Computed values

Q: What does MACE-MPA-0 (machine-learned potential) give for Zr3V3C5N (P4/mmm)?
A: The lowest zone-center optical phonon frequency (negative if imaginary) is -63.23 cm^-1.

Q: What does DFT-r2SCAN give for Fe3NiP4 (Pm)?
A: The K0 is 163 GPa.

Task: estimate the DFT-HSE06 result for Rb2CrO3 (C2/c).
Answer: calculated band gap 3.44 eV

Q: What does DFT (LDA) give for W2Al3Ge (Amm2) (remark: doubtful: it includes the strain energy of another functional's geometry)?
A: The enthalpy of mixing ΔH_mix from the I4/mmm end members WGe2 and WAl2 is -29.13 meV per atom.